Simulation summary

r2SCAN meta-GGA predicts that Ag2AlAsS4 (space group P1) has a zz component of the Al electric-field-gradient tensor in its principal axis system of -2.56 ×10²¹ V/m², a η of the EFG at Al of 0.37, a magnitude of e²qQ/h at the Al site of 9.08 MHz, a highest zero-field quadrupole resonance frequency of the Al nuclei of 2.65 MHz, a zz component of the As electric-field-gradient tensor in its principal axis system of -13.7 ×10²¹ V/m² and a η of the EFG at As of 0.18.
r2SCAN meta-GGA predicts that Na2NiSe2 (space group Cmc21) has an avg. Bader charge (Na) of 0.85 e, an avg. Bader charge (Ni) of 0.26 e and an avg. Bader charge (Se) of -0.98 e.